r2SCAN + spin-orbit coupling run on famatinite Cu3SbS4 in I-42m (remark: The undoped crystal's own electrons and holes change the coefficient by 10 μV/K or more up to 10²¹ per cm³ at 300 K, up to 10²¹ at 600 K and up to 10²¹ at 900 K, and the second set's often at heavier doping and lower temperature too. Those values hang on the overlap, and on giving electrons and holes the same relaxation time. r2SCAN can close a real gap. HSE06 gives these bands a gap of 0.43 eV) finished: intrinsic Seebeck coefficient along the a axis at 300 K = 19 uV/K, intrinsic Seebeck coefficient along the a axis at 600 K = 20 uV/K, intrinsic Seebeck coefficient along the a axis at 900 K = 23 uV/K, Sc (undoped, 300 K) = 68 uV/K, Sc (undoped, 600 K) = 107 uV/K, Sc (undoped, 900 K) = 130 uV/K
MACE-MPA-0 (machine-learned potential) run on Zr5NiZn4 in P4/mmm, +0.8% biaxial strain in the (001) plane finished: ΔE vs. the undeformed cell = 0.719 meV/atom, average of the two in-plane principal stresses (tension taken as positive) = 0.804 GPa
HSE06 hybrid DFT run on Rb2Cu3MgF12 in R-3m finished: calculated bandgap energy = 0.0 eV
r2SCAN+rVV10 run on C30H18N4 in P-1 finished: E above hull = 251 meV/atom, cohesive energy = 5.52 eV per atom, ρ = 1.41 g/cc
r2SCAN meta-GGA run on ScMgPt in Pnma, #62 finished: absolute value of eQV_zz/h at the magnesium nucleus = 5.49 MHz, highest zero-field quadrupole resonance frequency of the Mg nuclei = 1.63 MHz
r2SCAN meta-GGA run on Zr2TiNi2 in P4/mbm, #127 finished: ⟨V_Bader⟩(Zr) = 15.0 Å^3, ⟨V_Bader⟩(Ti) = 15.1 Å^3, ⟨V_Bader⟩(Ni) = 19.2 Å^3
r2SCAN meta-GGA run on TaNi2Zn in P4/mmm, #123 finished: maximum ρλ over the transport axes = 14.3 ×10⁻¹⁶ Ω m²
DFT (PBEsol) run on LiYPtPb in F-43m finished: min. optical phonon freq. at Γ (imag. as negative) = 105.0 cm-1